Calculated properties

Zn<sub>3</sub>SnSb<sub>3</sub> (R-3) | r2SCAN+rVV10 | volume of the unit cell (hexagonal axes, 42 atoms): 1068 Å³
Nb<sub>2</sub>PtTe<sub>6</sub> (C2/m) | optB86b-vdW | volume of the unit cell (18 atoms): 483.1 Å³
cubic CsSnBr<sub>3</sub> (Pm-3m) | PET-OMat-S+D3(BJ) (machine-learned potential) | volume of the unit cell (5 atoms): 197.3 Å³
NaSb (F-43m) | DFT (PBEsol) | volume of the unit cell (8 atoms): 324.3 Å³ | volume per atom: 40.54 Å³
ordered Hg<sub>0.25</sub>Mg<sub>0.75</sub>Te (Pmm2) | PET-OMat-S (machine-learned potential) | volume of the unit cell (8 atoms): 280.8 Å³
ThP<sub>2</sub>O<sub>7</sub> (P2<sub>1</sub>2<sub>1</sub>2<sub>1</sub>) | r2SCAN meta-GGA | volume of the unit cell (40 atoms): 696.4 Å³ | volume per atom: 17.41 Å³
Al<sub>4</sub>BP<sub>5</sub> (I-4m2) | DFT (PBEsol) | volume of the unit cell: 370.7 Å³ | number of atoms in the cell: 20
LiNbSe<sub>3</sub> (R-3c) | r2SCAN meta-GGA | volume of the unit cell (hexagonal axes): 678.1 Å³ | number of atoms in the cell: 30